DFT-HSE06 run on skutterudite Co2Ge3S3 (R-3) finished: high-frequency dielectric constant = 13.2, refractive index = 3.63, optical anisotropy Δn = 0.062, reflectance in the transparent region below the gap = 0.323, electronic polarizability = 24.5 Å³ per formula unit
r2SCAN and r2SCAN+rVV10 run on Ca2SiSe4 (Pnma) finished: high-frequency dielectric constant = 4.72, ionic dielectric constant = 3.43, refractive index = 2.17, optical anisotropy Δn = 0.092, reflectance in the transparent region below the gap = 0.137, electronic polarizability = 25.8 Å³ per formula unit
DFT-HSE06 run on Ba2Zn(BO3)2 (R-3m, rhombohedral) finished: high-frequency dielectric constant = 3.34, refractive index = 1.83, optical anisotropy Δn = 0.117, reflectance in the transparent region below the gap = 0.086, electronic polarizability = 14.4 Å³ per formula unit
DFT-HSE06 run on CsCoO2 (Cmce, orthorhombic) finished: high-frequency dielectric constant = 4.03, refractive index = 2.01, optical anisotropy Δn = 0.364, reflectance in the transparent region below the gap = 0.112, electronic polarizability = 9.28 Å³ per formula unit
DFT-HSE06 run on SnGeOF2 (C2/m) finished: high-frequency dielectric constant = 3.86, refractive index = 1.97, optical anisotropy Δn = 0.151, reflectance in the transparent region below the gap = 0.106, electronic polarizability = 9.94 Å³ per formula unit
DFT-r2SCAN run on AuScO3 (Cmmm, orthorhombic) finished: high-frequency dielectric constant = 6.21, ionic dielectric constant = 10.2, refractive index = 2.49, optical anisotropy Δn = 0.416, reflectance in the transparent region below the gap = 0.183, electronic polarizability = 9.74 Å³ per formula unit
DFT-HSE06 run on ZnP2O6 (Cc) finished: high-frequency dielectric constant = 2.41, refractive index = 1.55, optical anisotropy Δn = 0.006, reflectance in the transparent region below the gap = 0.047, electronic polarizability = 9.12 Å³ per formula unit; vs experimental value: ZnP2O6 (amorphous): refractive index 1.526 (at 546.1 nm)
DFT-HSE06 run on ScInS2 (R3m) finished: high-frequency dielectric constant = 9.15, refractive index = 3.03, optical anisotropy Δn = 0.109, reflectance in the transparent region below the gap = 0.253, electronic polarizability = 15.9 Å³ per formula unit
r2SCAN and r2SCAN+rVV10 run on Cu2CdSiTe2Se2 (Fmm2) finished: high-frequency dielectric constant = 9.74, ionic dielectric constant = 2.39, refractive index = 3.12, optical anisotropy Δn = 0.114, reflectance in the transparent region below the gap = 0.265, electronic polarizability = 35.2 Å³ per formula unit
DFT-HSE06 run on Ca6ZrO8 (Fm-3m) finished: high-frequency dielectric constant = 3.23, refractive index = 1.80, optical anisotropy Δn = 0.000, reflectance in the transparent region below the gap = 0.081, electronic polarizability = 22.1 Å³ per formula unit
DFT-r2SCAN run on GeSiO4 (P3121, trigonal) finished: high-frequency dielectric constant = 2.63, ionic dielectric constant = 2.56, refractive index = 1.62, optical anisotropy Δn = 0.016, reflectance in the transparent region below the gap = 0.056, electronic polarizability = 6.58 Å³ per formula unit
DFT-r2SCAN run on BiZrNbO6 (P-31c, trigonal) (remark: has imaginary modes) finished: high-frequency dielectric constant = 5.59, refractive index = 2.37, optical anisotropy Δn = 0.120, reflectance in the transparent region below the gap = 0.165, electronic polarizability = 17.9 Å³ per formula unit, max. polar LO freq. = 694 cm-1